* AlScLa2O6 [#187]: SOGGA unit cell volume 172.7 Å³, number of formula units Z 1
* ZrSr2GeO6 [#225]: r²SCAN cell volume 497.6 Å³, number of atoms in the cell 40
* WCl4 [#12]: rVV10 cell volume (20 atoms) 464.8 Å³, volume per atom 23.24 Å³
* AgCu7 [P-6m2]: PBEsol conventional cell volume 106.1 Å³, number of atoms in the cell 8
* Bi4InCuBa4 [#47]: r²SCAN cell volume (Z = 1) 370.4 Å³
* Al3Co2 [#166]: EAM (force field) (remark: doubtful: it relaxed to a cell whose proportions differ from the given one's by over 8%) cell volume V (hexagonal axes) 213.5 Å³, number of atoms in the cell 15
* GeAl2ZrO6 [#164]: MACE-MPA-0 (machine-learned potential) (remark: doubtful: it relaxed to a cell whose proportions differ from the given one's by over 8%) unit-cell volume 110.5 Å³, number of formula units Z 1
* ordered Cd0.5Zn0.5S0.5Se0.5 [#156]: r²SCAN unit cell volume 191.5 Å³, number of atoms in the cell 8
* InScN2 [#160]: PET-OMAD-S (machine-learned potential) conventional cell volume (hexagonal axes) 177.8 Å³, number of formula units Z 3
* MgTi2O4 [Fd-3m]: GFN1-xTB (tight binding) unit cell volume (56 atoms) 516.8 Å³
* Fe10O9F11 [P1]: r2SCAN+U cell volume (30 atoms) 334.2 Å³
* Pd8Ni3Pt [P1]: EAM (force field) unit cell volume (Z = 1) 167.8 Å³
* Mg2BaO3 [#71]: SG4 volume of the unit cell 156.7 Å³, number of atoms in the cell 12
* α-cristobalite SiO2 [P41212]: BKS (force field) unit cell volume (12 atoms) 158.1 Å³
* TaLaBa2O6 [#12]: PBE conventional cell volume 331.1 Å³, number of formula units Z 2, volume per atom 16.55 Å³
* Zr6NiTe2 [P-62m]: r²SCAN unit cell volume 191.3 Å³, number of formula units Z 1